crystal, space group, case, theory, surface energy [J/m²]
tetragonal Zr₂Zn₃, P4/mbm, "(100) surface plane, 9.7 Å film", r2SCAN, 1.87